Mg4Pd4Si3 (C2/c) was studied in r2SCAN meta-GGA, where its plasma frequency equals 3.29 eV, its rms Fermi velocity equals 5.51 ×10⁵ m/s, its resistivity times mean free path equals 27.5 ×10⁻¹⁶ Ω m², its lowest plasma frequency equals 2.78 eV, its highest plasma frequency equals 3.69 eV and its resistivity times mean free path along best axis equals 22.5 ×10⁻¹⁶ Ω m². La8Ga2Ge (C2/m) was studied in r2SCAN meta-GGA, where its plasma frequency equals 2.17 eV, its rms Fermi velocity equals 2.44 ×10⁵ m/s, its resistivity times mean free path equals 27.5 ×10⁻¹⁶ Ω m², its lowest plasma frequency equals 2.04 eV, its highest plasma frequency equals 2.38 eV and its resistivity times mean free path along best axis equals 24.7 ×10⁻¹⁶ Ω m².